According to r2SCAN shifted to the HSE06 gap + spin-orbit coupling, TlAg3TiTe4 (P-43m, No. 215) has an α at 589 nm (direct transitions only) of 1.4 per μm and an ideal solar cell efficiency for a 0.5 μm thick absorber with direct absorption only of 16.1 %.
According to r2SCAN+rVV10, Cs2NaSmBr6 (Fm-3m, No. 225) (remark: 4f levels left out) has a formation energy relative to the convex hull of 0.0 meV atom⁻¹ and a D_calc of 4.22 g/cm3.
According to r²SCAN, a dilute In solute in Mo (Im-3m) (remark: it replaces Mo) has a solution energy E_sol (elemental solute reference) of 0.89 eV, a ΔH_soln (at solute saturation) of 0.97 eV, a volume change of the host lattice of 3.8 Å³ per solute atom and a strongest impurity–vacancy binding energy (vacancy on a neighbouring site) of 0.53 eV.
At the PBEsol level, InGaSb2 (P3m1, No. 156) shows a G_VRH of 23.77 GPa, a VRH-averaged elastic modulus E of 60.82 GPa, an elastic constant C11 of 79.09 GPa, an elastic constant C12 of 31.94 GPa, an elastic constant C13 of 23.64 GPa and an elastic constant C33 of 97.70 GPa.
At the MACE-MPA-0 (machine-learned potential) level, Mg2NbPd3 (P4/mmm, No. 123) (remark: without LO-TO splitting) shows a highest-frequency Γ mode without LO–TO splitting of 272 cm⁻¹.
At the r²SCAN level, CsRbAl2F8 (R-3) shows an effective mass of conduction electrons within the a–b plane of 0.55 m₀ and a c-axis electron effective mass of 0.60 m₀.
At the r²SCAN level, γ-barium aluminum pentafluoride shows a low-frequency dielectric constant of 10.6.
At the r²SCAN level, the (10-11) facet of NiPt (R-3m, No. 166) (top layer a half layer of Ni, then Pt) shows a surface energy of 2.29 J m-2.
At the r2SCAN+rVV10 level, a sheet of PdN2O6 (P21/c) (1 layer) shows an energy of cleavage of 0.37 J m-2.
At the r2SCAN with HSE06's shift level, melt-quenched amorphous Ge33Te37Se20S10 (remark: a learned potential made the glass) shows a RI at 1550 nm of 3.314.
At the r²SCAN level, Mo3IrPtAl3 (P3, No. 143) (P3 ordering, 58% unlike pairs) shows a DOS near EF (about ±0.4 eV) of 0.726 states/eV per atom and a total-energy difference E − E(ordered R3) of -6.792 meV atom⁻¹.
According to r²SCAN, SrNiPdBi2 (P2_1/m, No. 11) has an average Bader volume per Sr atom of 19.9 Å^3, an average Bader volume per Ni atom of 17.5 Å^3, an average Bader volume per Pd atom of 22.8 Å^3 and an average Bader volume per Bi atom of 29.6 Å^3.
At the HSE06 level, NaNd(SeO4)2 (I-4m2, No. 119) (remark: 4f levels left out) shows a calculated direct gap Eg^dir of 5.78 eV.
According to vdW-DF-C09, S substituting for O (next to 1 Bi) in KBa2BiO5 (Immm) (1 in 20) (remark: doubtful: it includes the strain energy of another functional's geometry) has a substitution energy of 1.72 eV.
At the r²SCAN level, Pd8ZnAs2 (Cm, No. 8) shows a calculated VBM–CBM gap of 0.00 eV.
At the r2SCAN+rVV10 level, trigonal Se(10-10) with a hexagonal CrSb(0001) overlayer, lattice match 2 shows a d_min (film–substrate) of 2.54 Å and an interface dipole barrier of -1.98 eV.